Computed values

Calculations on glassy Sn₃₃.₃₃O₆₆.₆₇ with r2SCAN+rVV10 (remark: a learned potential made the glass) yield a specific heat capacity in the harmonic approximation at 100 K of 0.154 J g⁻¹ K⁻¹, a specific heat capacity in the harmonic approximation at 150 K of 0.231 J g⁻¹ K⁻¹, a specific heat capacity in the harmonic approximation at 200 K of 0.292 J g⁻¹ K⁻¹, a specific heat capacity in the harmonic approximation at 250 K of 0.338 J g⁻¹ K⁻¹, a specific heat capacity in the harmonic approximation at room temperature of 0.372 J g⁻¹ K⁻¹ and a specific heat capacity in the harmonic approximation at 400 K of 0.416 J g⁻¹ K⁻¹.
Calculations on glassy C₄₆Si₂₄H₁₉N₁₁ (density 2.777 g/cm³) with r2SCAN+rVV10 (remark: a learned potential made the glass) yield a specific heat capacity in the harmonic approximation at 100 K of 0.151 J g⁻¹ K⁻¹, a specific heat capacity in the harmonic approximation at 150 K of 0.309 J g⁻¹ K⁻¹, a specific heat capacity in the harmonic approximation at 200 K of 0.471 J g⁻¹ K⁻¹, a specific heat capacity in the harmonic approximation at 250 K of 0.623 J g⁻¹ K⁻¹, a specific heat capacity in the harmonic approximation at room temperature of 0.762 J g⁻¹ K⁻¹ and a specific heat capacity in the harmonic approximation at 400 K of 0.989 J g⁻¹ K⁻¹.
With r2SCAN, we obtain for melt-quenched amorphous Co₇₃B₂₇ (remark: a learned potential made the glass) a specific heat capacity in the harmonic approximation at 100 K of 0.220 J g⁻¹ K⁻¹, a specific heat capacity in the harmonic approximation at 150 K of 0.321 J g⁻¹ K⁻¹, a specific heat capacity in the harmonic approximation at 200 K of 0.385 J g⁻¹ K⁻¹, a specific heat capacity in the harmonic approximation at 250 K of 0.427 J g⁻¹ K⁻¹, a specific heat capacity in the harmonic approximation at room temperature of 0.456 J g⁻¹ K⁻¹ and a specific heat capacity in the harmonic approximation at 400 K of 0.489 J g⁻¹ K⁻¹.
With r2SCAN+rVV10, we obtain for glassy 30.7Al₂O₃-45.8SiO₂-23.5BaO (mol%) (remark: a learned potential made the glass) a specific heat capacity in the harmonic approximation at 100 K of 0.228 J g⁻¹ K⁻¹, a specific heat capacity in the harmonic approximation at 150 K of 0.341 J g⁻¹ K⁻¹, a specific heat capacity in the harmonic approximation at 200 K of 0.436 J g⁻¹ K⁻¹, a specific heat capacity in the harmonic approximation at 250 K of 0.514 J g⁻¹ K⁻¹, a specific heat capacity in the harmonic approximation at room temperature of 0.578 J g⁻¹ K⁻¹ and a specific heat capacity in the harmonic approximation at 400 K of 0.671 J g⁻¹ K⁻¹.
Calculations on amorphous Ge19In16As5Se60 with r2SCAN+rVV10 (remark: a learned potential made the glass) yield a specific heat capacity in the harmonic approximation at 500 K of 0.294 J g⁻¹ K⁻¹ and a specific heat capacity in the harmonic approximation at 600 K of 0.296 J g⁻¹ K⁻¹.
Calculations on glassy C₅₃H₁₉Si₁₉O₉ (density 2.348 g/cm³) with r2SCAN+rVV10 (remark: a learned potential made the glass) yield a specific heat capacity in the harmonic approximation at 100 K of 0.203 J g⁻¹ K⁻¹, a specific heat capacity in the harmonic approximation at 150 K of 0.368 J g⁻¹ K⁻¹, a specific heat capacity in the harmonic approximation at 200 K of 0.527 J g⁻¹ K⁻¹, a specific heat capacity in the harmonic approximation at 250 K of 0.677 J g⁻¹ K⁻¹, a specific heat capacity in the harmonic approximation at room temperature of 0.812 J g⁻¹ K⁻¹ and a specific heat capacity in the harmonic approximation at 400 K of 1.04 J g⁻¹ K⁻¹.
Calculations on glassy C₆₉Si₃₁ (density 2.896 g/cm³) with r2SCAN+rVV10 (remark: a learned potential made the glass) yield a specific heat capacity in the harmonic approximation at 100 K of 0.148 J g⁻¹ K⁻¹, a specific heat capacity in the harmonic approximation at 150 K of 0.307 J g⁻¹ K⁻¹, a specific heat capacity in the harmonic approximation at 200 K of 0.465 J g⁻¹ K⁻¹, a specific heat capacity in the harmonic approximation at 250 K of 0.609 J g⁻¹ K⁻¹, a specific heat capacity in the harmonic approximation at room temperature of 0.735 J g⁻¹ K⁻¹ and a specific heat capacity in the harmonic approximation at 400 K of 0.931 J g⁻¹ K⁻¹.
With r2SCAN+rVV10, we obtain for amorphous As50Sb20Te30 (remark: a learned potential made the glass) a specific heat capacity in the harmonic approximation at 100 K of 0.190 J g⁻¹ K⁻¹, a specific heat capacity in the harmonic approximation at 150 K of 0.218 J g⁻¹ K⁻¹, a specific heat capacity in the harmonic approximation at 200 K of 0.230 J g⁻¹ K⁻¹, a specific heat capacity in the harmonic approximation at 250 K of 0.237 J g⁻¹ K⁻¹, a specific heat capacity in the harmonic approximation at room temperature of 0.240 J g⁻¹ K⁻¹ and a specific heat capacity in the harmonic approximation at 400 K of 0.244 J g⁻¹ K⁻¹.
With r2SCAN+rVV10, we obtain for glassy 60.9HfO₂-29.1Al₂O₃-3.3La₂O₃-6.6SiO₂ (mol%) (remark: a learned potential made the glass) a specific heat capacity in the harmonic approximation at 100 K of 0.138 J g⁻¹ K⁻¹, a specific heat capacity in the harmonic approximation at 150 K of 0.215 J g⁻¹ K⁻¹, a specific heat capacity in the harmonic approximation at 200 K of 0.281 J g⁻¹ K⁻¹, a specific heat capacity in the harmonic approximation at 250 K of 0.332 J g⁻¹ K⁻¹, a specific heat capacity in the harmonic approximation at room temperature of 0.372 J g⁻¹ K⁻¹ and a specific heat capacity in the harmonic approximation at 400 K of 0.424 J g⁻¹ K⁻¹.
Calculations on amorphous Si78Al22 oxynitride with 60% N with r2SCAN+rVV10 (remark: a learned potential made the glass) yield a specific heat capacity in the harmonic approximation at 500 K of 0.969 J g⁻¹ K⁻¹ and a specific heat capacity in the harmonic approximation at 600 K of 1.04 J g⁻¹ K⁻¹.
With r2SCAN+rVV10, we obtain for amorphous Ga28Se72 (remark: a learned potential made the glass) a specific heat capacity in the harmonic approximation at 500 K of 0.320 J g⁻¹ K⁻¹ and a specific heat capacity in the harmonic approximation at 600 K of 0.322 J g⁻¹ K⁻¹.
Calculations on amorphous Fe63B22Zr15 with r2SCAN (remark: a learned potential made the glass) yield a specific heat capacity in the harmonic approximation at 100 K of 0.222 J g⁻¹ K⁻¹, a specific heat capacity in the harmonic approximation at 150 K of 0.311 J g⁻¹ K⁻¹, a specific heat capacity in the harmonic approximation at 200 K of 0.364 J g⁻¹ K⁻¹, a specific heat capacity in the harmonic approximation at 250 K of 0.398 J g⁻¹ K⁻¹, a specific heat capacity in the harmonic approximation at room temperature of 0.420 J g⁻¹ K⁻¹ and a specific heat capacity in the harmonic approximation at 400 K of 0.445 J g⁻¹ K⁻¹.